Task: estimate the r²SCAN result for Sc5Rh3S12 [R-3].
Answer: volume of the conventional unit cell (hexagonal axes) 1214 Å³ and number of atoms in the cell 60

Task: estimate the SevenNet-l3i5 (machine-learned potential) result for AcH2 (actinium dihydride) [Fm-3m].
Answer: volume of the conventional unit cell 206.1 Å³ and number of atoms in the cell 12

Q: What does GGA-PBEsol give for Ta2WC3 (tantalum tungsten carbide) [P-3m1]?
A: The volume of the conventional unit cell is 64.26 Å³ and the number of atoms in the cell is 6.

Task: estimate the PET-OMAD-S (machine-learned potential) result for LaOs4Sb12 [Im-3].
Answer: volume of the conventional unit cell 805.4 Å³ and number of formula units Z 2

Task: estimate the GGA-PBEsol result for Y3Au2Mg3 [P-62m].
Answer: volume of the conventional unit cell 193.0 Å³ and number of atoms in the cell 8

Task: estimate the GGA-PBE result for AlSb (aluminium antimonide) [Cmcm].
Answer: volume of the conventional unit cell (8 atoms) 197.0 Å³ and volume per atom 24.63 Å³

Task: estimate the r²SCAN result for Pd3Si (palladium silicide) [C2/m].
Answer: volume of the conventional unit cell 231.2 Å³ and number of formula units Z 4

Task: estimate the r²SCAN result for Li2CuO3 (lithium copper oxide) [P3112].
Answer: volume of the conventional unit cell (Z = 3) 146.0 Å³